{"compound": "cubic ordered Mg0.75Zn0.25Se", "space_group": "P-43m", "method": "r2SCAN+rVV10", "energy offset between the first and second valence bands [eV]": 0.00}
{"compound": "monoclinic Bi2Mo3O12", "space_group": "C2/c", "method": "r2SCAN", "energy offset between the first and second valence bands [eV]": 0.14}
{"compound": "C6H15ClN2S", "space_group": "P-1", "method": "r2SCAN+rVV10", "energy offset between the first and second valence bands [eV]": 0.00}
{"compound": "Rb5SiO4(OH)", "space_group": "C2/m", "method": "r2SCAN", "energy offset between the first and second valence bands [eV]": 0.00}